Ta5Hg in C2/m, (001) surface / r²SCAN / surface energy 0.75 J/m²
Cu$_3$AsSe$_2$S$_2$ in C2, (100) surface, top layer half a layer of Cu, then SeS / r²SCAN / surface energy 0.44 J/m²